DFT-r2SCAN gives SrGa2O4 (space group Ama2) (remark: has imaginary modes) a lowest phonon frequency ω_min (imaginary shown as negative) of -49 1/cm, an upper limit of the phonon spectrum of 802 1/cm and a highest LO phonon frequency at Γ of 793 1/cm.
DFT-r2SCAN predicts that MgNiAl3 (space group P21/m) has a mean net atomic charge of Mg from Bader analysis of 1.51 e, a mean net atomic charge of Ni from Bader analysis of -3.90 e and a mean net atomic charge of Al from Bader analysis of 0.80 e.